DFT results

RPA on RPBE's orbitals, for r2SCAN's lowest face run on Cu₄ThLi (space group F-43m) finished: E_surf (RPA) = 1.40 J m-2
RPA on RPBE's orbitals, for r2SCAN+rVV10's lowest face run on Lu2Ni2Al (space group Immm) finished: E_surf (RPA) = 1.45 J m-2